According to r2SCAN meta-GGA, MgCdY6Si4 (P4/mmm) has a conventional cell volume of 281.1 Å³ and a number of atoms in the cell of 12.